First-principles data

[DFT-PBE] La2O6PbSi [I4/m], using the La2PbGeO6 cell parameters: calculated lowest direct band-gap energy E_dir = 2.471 eV
[vdW-DF-cx] BiClF2 [R3m]: magnetic moment per atom = 0.0 μ_B/atom